Simulation summary

[HSE06+D3] AsP₃S₆ in #11: cell volume (20 atoms) = 444.8 Å³, volume per atom = 22.24 Å³
[DFT (PBEsol)] FeCr₃Nb₂ in #166: volume of the unit cell (hexagonal axes, 18 atoms) = 237.4 Å³, volume per atom = 13.19 Å³
[r2SCAN+D3(BJ)] tantalum disulfide in #166: unit cell volume (hexagonal axes, Z = 3) = 177.5 Å³
[DFT (r2SCAN)] ZnSnB₂O₆ in #148: volume of the unit cell (hexagonal axes, Z = 3) = 288.9 Å³